ZnSnP₂(101)/CuInSe₂(101) junction, fit 2 | HSE06 hybrid DFT (remark: this method missed its lab check) | conduction band offset Ec(film) − Ec(substrate) 1.06 eV
Sc₂S₃(001)/cubic C(110) junction | r2SCAN+rVV10 with HSE06 band edges | conduction band offset Ec(film) − Ec(substrate) -3.03 eV
AlAs(110)/InP(110) junction | HSE06 hybrid DFT (remark: this method missed its lab check) | conduction band offset Ec(film) − Ec(substrate) 0.41 eV
F-43m BeTe(110) on I-42d CuGaSe2(110) | r2SCAN+rVV10 with dielectric-dependent hybrid r2SCAN band edges (remark: this method missed its lab check) | conduction band offset Ec(film) − Ec(substrate) 1.40 eV
ZnSe(110)/InP(110) junction | HSE06 hybrid DFT (remark: this method missed its lab check) | conduction band offset Ec(film) − Ec(substrate) 0.45 eV
AlP(110)/GaAs(110) junction | r2SCAN+rVV10 with HSE06 band edges (remark: this method missed its lab check) | conduction band offset Ec(film) − Ec(substrate) -0.34 eV
AlSb(100)/ZnTe(100) junction, fit 2 | r2SCAN+rVV10 (remark: this method missed its lab check) | conduction band offset Ec(film) − Ec(substrate) -0.30 eV
F-43m GaP(110) on Fd-3m Si(110) | r2SCAN+rVV10 with dielectric-dependent hybrid r2SCAN band edges (remark: this method missed its lab check) | conduction band offset Ec(film) − Ec(substrate) 0.71 eV [experiment: the interface of GaP with Si: conduction band offset = 0.1 eV (in size, film, (111) face, MBE-grown Si/GaP(111) heterojunction, C-V profiling)]